Computed values

Compound, Space group, Functional, Result
TlSrSeI, R3m, r2SCAN+rVV10, mean Bader basin volume V_Bader of Tl 35.6 Å3; mean Bader basin volume V_Bader of Sr 19.9 Å3; mean Bader basin volume V_Bader of Se 39.0 Å3; mean Bader basin volume V_Bader of I 51.1 Å3
Y3Zn, Immm, r2SCAN, mean Bader basin volume V_Bader of Y 23.9 Å3; mean Bader basin volume V_Bader of Zn 34.5 Å3
Pd6CuZn2, P42/mnm, r2SCAN, mean Bader basin volume V_Bader of Pd 15.8 Å3; mean Bader basin volume V_Bader of Cu 10.8 Å3; mean Bader basin volume V_Bader of Zn 10.9 Å3
La2Pd3AuSb4, P-4m2, r2SCAN, mean Bader basin volume V_Bader of La 23.8 Å3; mean Bader basin volume V_Bader of Pd 21.3 Å3; mean Bader basin volume V_Bader of Au 23.9 Å3; mean Bader basin volume V_Bader of Sb 24.7 Å3